Q: What does HSE06 give for Ca₂Sn₃O₈ (C2/m, No. 12)?
A: The HSE06 BTE lattice thermal conductivity κ_L in the best-conducting direction at 300 K is 12.60 W/m·K.

Q: What does r²SCAN give for CaHgO2 (R-3m)?
A: The c_v at 298 K is 0.305 J/g·K.

Q: What does r²SCAN give for Pb₄Zr₃TiO₁₂ (Cm, No. 8) (remark: signs depend on the cell's orientation)?
A: The piezoelectric constant e11 is 3.76 C/m², the piezoelectric constant e12 is 1.94 C/m², the piezoelectric constant e13 is -1.77 C/m², the piezoelectric constant e15 is 0.44 C/m², the piezoelectric constant e24 is -2.20 C/m² and the piezoelectric constant e26 is 4.30 C/m².

Q: What does r2SCAN with HSE06 band edges give for the Ag_In defect in AgInS₂ (Pna2₁, No. 33)?
A: The (-1/-2) charge transition level above the VBM is 1.34 eV and the (-1/-2) charge transition level below the CBM is 0.26 eV.

Q: What does r2SCAN+U give for CsFe₃Ti₃F₂₂ (P1, No. 1)?
A: The density is 2.42 g/cm3 and the decomposition energy (negative if stable) is 30 meV/atom.

Task: estimate the r2SCAN+D3 result for melt-quenched amorphous Sb₁₈Te₈₂ (remark: a learned potential made the glass).
Answer: formation energy 0.043 eV atom⁻¹

Task: estimate the r²SCAN result for BiMnS₂Cl (Pnma, No. 62) (calculated at 300 K).
Answer: intragranular κ_lat along the a axis (grain size 100 nm) 0.93 W/m·K, b-axis lattice thermal conductivity of a single 100 nm grain 1.7 W/m·K and c-axis lattice thermal conductivity of a single 100 nm grain 0.64 W/m·K

Q: What does r²SCAN give for Zr5In4Al (P4/mmm)?
A: The principal EFG component V_zz at the Al site is -2.89 ×10²¹ V/m², the asymmetry parameter of the electric field gradient at Al is 0.00, the unsigned quadrupole coupling constant (QCC) of Al is 10.3 MHz and the Al NQR frequency ν_NQR (highest line) is 3.08 MHz.